Simulation summary

Ni2GaO5B [Pbam, No. 55]; r²SCAN+U; smallest supercell area matching sapphire(0001) to within 2% 137 Å²; misfit strain for the best simple match to sapphire(0001) 16.6 %